Computed values

r2SCAN predicts that Y₆MgRh₂ (Immm) has a width of the hyperbolic frequency range of 0.00 eV and a mean interband ε″ (800–2500 nm) of 39.

r2SCAN gives LaMgAuAl₂ (Imm2) a width of the hyperbolic frequency range of 0.00 eV and a mean interband ε″ (800–2500 nm) of 32.

r2SCAN predicts that Ni₈AlB₂ (C2/m) has a width of the hyperbolic frequency range of 0.00 eV and a mean interband ε″ (800–2500 nm) of 52.

r2SCAN+rVV10 gives Ca₂LaN (P4/nmm) a width of the hyperbolic frequency range of 0.00 eV and a mean interband ε″ (800–2500 nm) of 19.

r2SCAN predicts that CaLaMg4 (Imm2) has a width of the hyperbolic frequency range of 0.00 eV and a mean interband ε″ (800–2500 nm) of 46.

r2SCAN predicts that Fe2Co (Cmcm) has a width of the hyperbolic frequency range of 0.00 eV and a mean interband ε″ (800–2500 nm) of 22.

r2SCAN gives ScMg3Zn8 (P3m1) a width of the hyperbolic frequency range of 0.00 eV and a mean interband ε″ (800–2500 nm) of 62.

r2SCAN predicts that Mg4PtAg3 (P4/mmm) has a width of the hyperbolic frequency range of 0.00 eV and a mean interband ε″ (800–2500 nm) of 24.

r2SCAN predicts that YPt₂GaAl (I4̄m2) has a width of the hyperbolic frequency range of 0.00 eV and a mean interband ε″ (800–2500 nm) of 37.

r2SCAN predicts that Sc3SbN2 (P63/mmc) has a width of the hyperbolic frequency range of 0.00 eV and a mean interband ε″ (800–2500 nm) of 30.

r2SCAN predicts that Sr₂NiPdP₂ (P6̄m2) has a width of the hyperbolic frequency range of 0.63 eV and a mean interband ε″ (800–2500 nm) of 11.

r2SCAN predicts that Ni₅CuZn₆ (Cmmm) has a width of the hyperbolic frequency range of 0.00 eV and a mean interband ε″ (800–2500 nm) of 17.